{"formula": "Sr2Ni3Ge5", "sg": "Ibam", "xc": "DFT-r2SCAN", "cell volume [Å³]": 713.2, "number of formula units Z": 4}
{"formula": "Mg4GaSn", "sg": "P4/mmm", "xc": "DFT-r2SCAN", "unit cell volume (6 atoms) [Å³]": 144.6}
{"formula": "CdHg2S3", "sg": "Imm2", "xc": "r2SCAN+rVV10", "unit cell volume (Z = 2) [Å³]": 304.9}
{"formula": "Pd4Cu3", "sg": "C2/m", "xc": "DFT-r2SCAN", "cell volume V [Å³]": 193.3, "number of atoms in the cell": 14}
{"formula": "CsKAuBi", "sg": "Ama2", "xc": "DFT-r2SCAN", "conventional cell volume [Å³]": 649.8, "number of formula units Z": 4}
{"formula": "ordered In0.5Ga0.5S", "sg": "I4/mcm", "xc": "DFT-r2SCAN", "unit cell volume (16 atoms) [Å³]": 368.0, "volume per atom [Å³]": 23.00}
{"formula": "NbV2MoS6", "sg": "R3", "xc": "DFT-r2SCAN", "remark": "doubtful: it relaxed to a cell whose proportions differ from the given one's by over 8%", "unit cell volume (hexagonal axes) [Å³]": 529.6, "number of atoms in the cell": 30}
{"formula": "Mn2SSe", "sg": "P3m1", "xc": "PW91", "remark": "not the ground state", "unit cell volume [Å³]": 96.22, "number of formula units Z": 1}
{"formula": "Cs3Tl5", "sg": "P4/mmm", "xc": "r2SCAN+rVV10", "unit-cell volume (8 atoms) [Å³]": 356.3}
{"formula": "germanium diselenide (GeSe2)", "sg": "Fdd2", "xc": "DFT-PBEsol", "volume of the unit cell [Å³]": 2079, "number of atoms in the cell": 72}
{"formula": "MnCo7", "sg": "Pmm2", "xc": "MACE-MPA-0 (machine-learned potential)", "volume of the conventional unit cell (8 atoms) [Å³]": 87.32}
{"formula": "sodium iodide (NaI)", "sg": "Fm-3m", "xc": "DFT-PBEsol", "volume of the unit cell [Å³]": 262.7, "number of formula units Z": 4}
{"formula": "ordered CoGe0.5Si0.5", "sg": "P2_1", "xc": "PET-OMat-S (machine-learned potential)", "volume of the unit cell [Å³]": 93.35, "number of atoms in the cell": 8}
{"formula": "CsAcSe2", "sg": "P6_3/mmc", "xc": "DFT-PBEsol", "unit cell volume [Å³]": 297.8, "number of atoms in the cell": 8}
{"formula": "WTa2V3C3", "sg": "P3m1", "xc": "optPBE-vdW", "conventional cell volume [Å³]": 111.1, "number of atoms in the cell": 9}
{"formula": "Nb2VS2Se4", "sg": "P3m1", "xc": "r2SCAN+D3(BJ)", "conventional cell volume (Z = 1) [Å³]": 190.6}